Computed values

Compound  Space group  Case  Theory  Remark  Result
YNi₃ZnAl  P2/m, no. 10  -  DFT (r2SCAN)  -  mean bond length between the Y site and its 18 nearest neighbours 3.103 Å
amorphous La58Al42 oxide  -  -  r2SCAN+rVV10  a learned potential made the glass  isochoric specific heat capacity from harmonic phonons at 100 K 0.186 J/(g K); isochoric specific heat capacity from harmonic phonons at 150 K 0.269 J/(g K); isochoric specific heat capacity from harmonic phonons at 200 K 0.331 J/(g K); isochoric specific heat capacity from harmonic phonons at 250 K 0.377 J/(g K); isochoric specific heat capacity from harmonic phonons at room temperature 0.411 J/(g K); isochoric specific heat capacity from harmonic phonons at 400 K 0.456 J/(g K)
B₂PSb  R3m, no. 160  -  hybrid DFT (HSE06)  -  calculated direct band gap 1.748 eV
NH₄Fe(SO₄)₂·2H₂O  P1, no. 1  -  r2SCAN+U+rVV10  -  valence band effective density of states N_v at room temperature 4e+20 per cm³; separation of the two highest valence bands in the VBM spin channel 0.16 eV; E_VBM − E_VBM(opposite spin) 0.19 eV
Sr₂ZnO₃  Pnma, no. 62  Zn_{Sr} defect, Wyck. 4c, x/a = 0.22, y/b = 0.25, z/c = 0.95  r2SCAN with HSE06 band edges  -  luminescence band width at room temperature for capture of an electron by the defect with charge +1 0.54 eV
ZnBe₂Te₃  Cc, no. 9  (010) surface plane, terminated by ZnBeTe over Te  DFT (r2SCAN)  -  bulk CBM minus lowest unoccupied surface-state energy 0.24 eV; mean in-plane tensile surface stress 0.2 N/m
UAs  Pm-3m  -  MACE-MPA-0 (machine-learned potential)  -  isotropic shear modulus μ (Hill approximation) 27.47 GPa; Hill-averaged Young's modulus 75.72 GPa; elastic stiffness coefficient c11 152.6 GPa; elastic stiffness coefficient c12 78.87 GPa; elastic stiffness coefficient c44 22.54 GPa; Poisson's ratio from the Hill-averaged bulk and shear moduli 0.378
V₇Te₁₂  C2/m, no. 12  -  r2SCAN+rVV10  -  density of states at the Fermi energy including spin-orbit interaction 0.26 per eV per atom
stannite Cu₂MgSnS₄  -  -  DFT (r2SCAN)  -  vibrational frequency with the highest IR intensity 337 1/cm; integrated intensity of the strongest infrared absorption band 853 km/mol; sum of IR intensities 1914 km/mol; highest longitudinal-optic (LO) polar mode frequency 370 1/cm
TcCl₄F  P1̄, no. 2  -  r2SCAN+rVV10  -  n(Tc 4d) per atom summed over filled states 4.9; barycentre of the filled part of the Tc 4d band referenced to the Fermi energy -3.66 eV; n(Cl 3p) per atom summed over filled states 5.2; barycentre of the filled part of the Cl 3p band referenced to the Fermi energy -2.59 eV; n(F 2p) per atom summed over filled states 5.6; barycentre of the filled part of the F 2p band referenced to the Fermi energy -4.85 eV
Tl₂SrNpF₈  Pmmm, no. 47  -  r2SCAN+U  -  net magnetization 0.25 Bohr magnetons per atom
ordered In₀.₅Al₀.₅Se  I4̄2d, no. 122  -  r2SCAN+rVV10  -  crystallographic density D_x 4.60 g/cm^3; crystal binding energy relative to isolated atoms 3.65 eV per atom
ZnSiF₆  P3̄1c, no. 163  V_{F}× defect, fluorine chemical potential at its upper limit  DFT (r2SCAN)  -  E_f (unrelaxed) 6.47 eV; total magnetic moment change ΔM 1 Bohr magnetons
SrAg₄Hg  P6̄m2, no. 187  -  hybrid DFT (HSE06)  -  density of states within about 0.4 eV of the Fermi energy 0.320 states/eV per atom; largest normal-mode wavenumber at the simulation cell's Brillouin-zone center 178.5 1/cm
MnFeO₄  P2/c, no. 13  -  r2SCAN+U  -  bulk elastic modulus 204 GPa
MoPb₂S₄Se₂  P3̄m1, no. 164  -  r2SCAN+rVV10  -  calculated band-gap energy 0.00 eV
Tl₂CdCoF₆  R3̄m, no. 166  -  r2SCAN+U  -  ab-plane effective electron mass 0.58 m_e; m_e* along c 0.57 m_e
EuPdTeO6  P312  -  DFT (r2SCAN)  -  CIELAB lightness L* 49; color coordinate a* -2; CIELAB b* -7; C* value in CIELAB color space 7
MnV₂F₁₂  P2₁, no. 4  -  r2SCAN+U+rVV10  -  E_f -2.84 eV per atom
BaSeCl  C2/m, no. 12  -  DFT (PBEsol)  -  volume per atom 29.5 A^3/atom
Tl₃Ac₂SbTe₆  C2/m, no. 12  -  r2SCAN+rVV10  -  convex hull distance ΔE_hull 49 meV atom⁻¹; crystal binding energy relative to isolated atoms 3.66 eV per atom; crystallographic density D_x 7.18 g/cm^3; spin-orbit-corrected formation energy per atom -0.904 eV per atom
V₂MnCo₉  P4/mmm, no. 123  -  DFT (r2SCAN)  -  spectral position of the reflectivity minimum 520 nm; dip reflectance 59 %
Tl₂SiS₃  P1̄, no. 2  -  r2SCAN+rVV10  -  rms vibrational amplitude of thallium along a single axis at T = 0 K 0.048 Å; rms vibrational amplitude of silicon along a single axis at T = 0 K 0.052 Å; rms vibrational amplitude of sulfur along a single axis at T = 0 K 0.061 Å
K4Np3PuS8  R-3m  -  r2SCAN+rVV10 shifted to the HSE06 gap  -  calculated E_onset − E_g 0.04 eV; photon energy hν at the 10 per micron onset of direct absorption 1.76 eV; α_dir(589 nm) 17 per μm; ideal solar cell efficiency for a 0.5 μm thick absorber with direct absorption only 31.5 %